DFT results

| compound | symmetry | method | electron effective mass m* along a direction tilted 5° from the reciprocal axis a* [m0] | effective mass of electrons in the plane perpendicular to that direction [m0] |
|---|---|---|---|---|
| K3CeAc2O6 | C2/m, No. 12 | r2SCAN+U | 0.47 | 0.48 |